{"compound": "tetragonal NbWRu6Si4", "space_group": "I4/mmm", "method": "WC", "unit cell volume [Å³]": 319.8, "number of formula units Z": 2}
{"compound": "monoclinic Hg5In4Cl4", "space_group": "C2/m", "method": "r²SCAN+rVV10", "conventional cell volume [Å³]": 713.7, "number of formula units Z": 2, "volume per atom [Å³]": 27.45}
{"compound": "tetragonal Mg2Sc3Ag", "space_group": "P4/mmm", "method": "r²SCAN+D3(BJ)-ATM", "volume of the unit cell (6 atoms) [Å³]": 130.1}
{"compound": "orthorhombic BiCu3O4", "space_group": "Pbcm", "method": "r²SCAN+rVV10", "unit-cell volume [Å³]": 419.5, "number of formula units Z": 4, "volume per atom [Å³]": 13.11}